Computed values

compound; symmetry; case; functional; remark; result
Zn2BiSbO6; R-3; -; r2SCAN+rVV10; -; atomic volume 13 Å^3/atom
LaRuIrGa2; I-4m2; (100) facet, 6.5 Å thick; DFT (r2SCAN); doubtful: it includes the strain energy of another functional's geometry; E_surf 1.8 J m-2